In experiments on HgGa2S4 (I-4), the refractive index is 2.6592 (at 549.5 nm, in the basal plane, 298 K) and the refractive index is 2.55 (at 632.8 nm, along c, 298 K). Within r²SCAN, defect chalcopyrite HgGa2S4 (space group I-4) is found to have a n (E ⊥ c) of 2.483 and a refractive index for light polarized along the c axis of 2.419.
Within r²SCAN, rhombohedral Co3Th (space group R-3m, No. 166) is found to have a Th 6d orbital occupancy per atom of 3.2, a DOS-weighted average of E − EF over occupied Th 6d states of -2.90 eV, a Th 5f orbital occupancy per atom of 0.7, a DOS-weighted average of E − EF over occupied Th 5f states of -1.78 eV, a Co 3d orbital occupancy per atom of 7.8 and a DOS-weighted average of E − EF over occupied Co 3d states of -2.25 eV.
Within r²SCAN, hexagonal Mn3SiTa2 (space group P63/mmc, No. 194) (remark: metallic, and in good metals electrons carry most of the heat) is found to have a B/G ratio of 1.52, a longitudinal sound velocity of 5.77 km/s, a transverse sound velocity of 3.42 km/s, a mean sound speed of 3.78 km/s, a Debye characteristic temperature of 473 K and a minimum lattice thermal conductivity κ_min of 1.2 W/m-K.
ZrMo3Ga2C2 (space group P3m1) was studied in HSE06, where its mean density of states in a window of roughly ±0.2 eV centred on EF equals 0.327 states/eV per atom.